Calculated properties

We ran r2SCAN with HSE06 band edges on an YS contact to AlN(0001) (remark: this method failed its lab check) and found that its n-type SBH is 1.76 eV and its p-type SBH is 3.85 eV.
When monolayer MoSSe (S side down) on NiAl(110) is calculated with r2SCAN+rVV10 with HSE06 band edges (remark: this method failed a lab check: a barrier's change between two contacts, against spectra), the n-type SBH is 0.507 eV and the p-type SBH is 1.44 eV.
We ran r2SCAN+rVV10 with HSE06 band edges on P-3m1 PtSe2(0001) on Fm-3m Li2Te(110), fit 2 (remark: this method failed a lab check: a barrier's change between two metals on one substrate) and found that its n-type SBH is 2.26 eV and its p-type SBH is 0.656 eV.
When HfSi(210) (Pnma) on top of Y₂Si₂O₇(110) (C2/m) is calculated with r2SCAN+rVV10 with HSE06 band edges (remark: this method failed a lab check: a barrier's change between two metals on one substrate), the n-type SBH is 2.09 eV and the p-type SBH is 4.52 eV.
When BaAg₅(0001) (P6/mmm) on top of CaF₂(111) (Fm3̄m) is calculated with r2SCAN+rVV10 with HSE06 band edges (remark: this method failed a lab check: a barrier's change between two metals on one substrate), the n-type SBH is 2.39 eV and the p-type SBH is 7.10 eV.
We ran r2SCAN+rVV10 with HSE06 band edges on the Ca₂N/1L-GaTe junction (remark: the sheet didn't stay whole; this method failed a lab check: a barrier's change between two contacts, against spectra) and found that its n-type SBH is 0.602 eV and its p-type SBH is 1.52 eV.
When TiN(100) (Fm3̄m) on top of SiC(110) (F4̄3m) is calculated with r2SCAN+rVV10 with HSE06 band edges (remark: this method failed a lab check: a barrier's change between two metals on one substrate), the n-type SBH is 0.528 eV and the p-type SBH is 1.70 eV.
When PdCoO₂(011̄2) (R3̄m) on top of GaAs(110) (F4̄3m) is calculated with r2SCAN+rVV10 with HSE06 band edges (remark: this method failed a lab check: a barrier's change between two metals on one substrate), the n-type SBH is 0.73 eV and the p-type SBH is 0.58 eV.
When a CoSi₂ contact to Si(110), with Zr segregated at the interface is calculated with r2SCAN with HSE06 band edges (remark: this method failed its lab check), the n-type SBH is 0.46 eV and the p-type SBH is 0.66 eV.
When a Hf₃Ge₂ contact to CdZnTe₂(001) is calculated with r2SCAN with HSE06 band edges (remark: this method failed its lab check), the n-type SBH is 0.97 eV and the p-type SBH is 0.50 eV.
We ran r2SCAN+rVV10 with HSE06 band edges on P-3m1 PtSe2(0001) on Fdd2 Sr3P4(010) (remark: this method failed a lab check: a barrier's change between two metals on one substrate) and found that its n-type SBH is 0.964 eV and its p-type SBH is 0.537 eV.
When MoP(101̄0) (P6̄m2) on top of GaN(101̄0) (P6₃mc) is calculated with r2SCAN+rVV10 with HSE06 band edges (remark: this method failed a lab check: a barrier's change between two metals on one substrate), the n-type SBH is 0.277 eV and the p-type SBH is 2.92 eV.
We ran r2SCAN with HSE06 band edges on a Ti₂AlC contact to AlSb(001) (remark: this method failed a lab check: a barrier's change between two contacts on one III–V crystal; this method failed a lab check: a barrier's change between two nitrides or other such compounds on Si or Ge) and found that its n-type SBH is 1.01 eV and its p-type SBH is 0.56 eV.
When a GdB₂ contact to β-Ga₂O₃(010) is calculated with r2SCAN with HSE06 band edges (remark: this method failed its lab check; 4f levels left out), the n-type SBH is 0.44 eV and the p-type SBH is 3.74 eV.
When Rh(110) (Fm3̄m) on top of CaF₂(110) (Fm3̄m) is calculated with r2SCAN+rVV10 with HSE06 band edges (remark: this method failed a lab check: a barrier's change between two metals on one substrate), the n-type SBH is 3.61 eV and the p-type SBH is 5.88 eV.
When I4/mcm Ta2Si(101) on P2/c MgWO4(010) is calculated with r2SCAN+rVV10 with HSE06 band edges (remark: this method failed a lab check: a barrier's change between two metals on one substrate), the n-type SBH is 0.359 eV and the p-type SBH is 4.45 eV.
We ran r2SCAN+rVV10 with HSE06 band edges on CoPt(101) (P4/mmm) on top of Li₂CN₂(101) (I4/mmm) (remark: this method failed a lab check: a barrier's change between two metals on one substrate) and found that its n-type SBH is 2.71 eV and its p-type SBH is 2.21 eV.
When Ru(0001)/MgF₂(100) is calculated with r2SCAN+rVV10 with HSE06 band edges, the n-type SBH is 3.23 eV.
We ran r2SCAN+rVV10 with HSE06 band edges on ScAl₃(100) (Pm3̄m) on top of InSe(0001) (P6₃/mmc) (remark: this method failed a lab check: a barrier's change between two metals on one substrate) and found that its n-type SBH is 0.32 eV and its p-type SBH is 0.80 eV.
When Zr(0001)/Sc₂O₃(110) is calculated with r2SCAN+rVV10 with HSE06 band edges, the n-type SBH is 1.13 eV.
When a Zr₅Te₄ contact to Si(110) is calculated with r2SCAN with HSE06 band edges (remark: this method failed its lab check), the n-type SBH is 0.43 eV and the p-type SBH is 0.69 eV.
When Ru(0001)/LiF(001) is calculated with r2SCAN+rVV10 with HSE06 band edges, the n-type SBH is 6.69 eV.
We ran r2SCAN with HSE06 band edges on a Sm contact to InP(001) (remark: this method failed a lab check: a barrier's change between two contacts on one III–V crystal; this method failed a lab check: a barrier's change between two nitrides or other such compounds on Si or Ge; 4f levels left out) and found that its n-type SBH is -0.24 eV and its p-type SBH is 1.58 eV.
When a TiSi₂ contact to diamond(111) is calculated with r2SCAN with HSE06 band edges (remark: this method failed its lab check), the n-type SBH is 3.89 eV and the p-type SBH is 1.40 eV.
We ran r2SCAN+rVV10 with HSE06 band edges on Al(100) (Fm3̄m) on top of ZnIn₂Te₄(100) (I4̄) (remark: this method failed a lab check: a barrier's change between two metals on one substrate) and found that its n-type SBH is 0.787 eV and its p-type SBH is 0.659 eV.
When TaRu(101) (P4/mmm) on top of Ag₂GeO₃(011) (P2₁2₁2₁) is calculated with r2SCAN+rVV10 with HSE06 band edges (remark: this method failed a lab check: a barrier's change between two metals on one substrate), the n-type SBH is -0.17 eV and the p-type SBH is 1.41 eV.
We ran r2SCAN+rVV10 with HSE06 band edges on Ti(101̄0) (P6₃/mmc) on top of Ba₃W₂O₉(112̄0) (R3̄c) (remark: this method failed a lab check: a barrier's change between two metals on one substrate) and found that its n-type SBH is 0.74 eV and its p-type SBH is 4.18 eV.
When Pnma MoGe2(001) on F-43m AlSb(110) is calculated with r2SCAN+rVV10 with HSE06 band edges (remark: this method failed a lab check: a barrier's change between two metals on one substrate), the n-type SBH is 0.83 eV and the p-type SBH is 0.72 eV.
When a PdZn contact to diamond(001) is calculated with r2SCAN with HSE06 band edges (remark: this method failed its lab check), the n-type SBH is 4.51 eV and the p-type SBH is 0.79 eV.
We ran r2SCAN+rVV10 with HSE06 band edges on monolayer MoSSe (Se side down) on Mo(111) (remark: this method failed a lab check: a barrier's change between two contacts, against spectra) and found that its n-type SBH is 0.747 eV and its p-type SBH is 1.20 eV.
We ran r2SCAN with HSE06 band edges on LaH2 on GaN(0001) (remark: this method failed its lab check) and found that its n-type SBH is 0.31 eV and its p-type SBH is 2.84 eV.
We ran r2SCAN+rVV10 with HSE06 band edges on the Ta(110)/1L-GaS junction (remark: the sheet didn't stay whole; this method failed a lab check: a barrier's change between two contacts, against spectra) and found that its n-type SBH is 1.64 eV and its p-type SBH is 1.63 eV.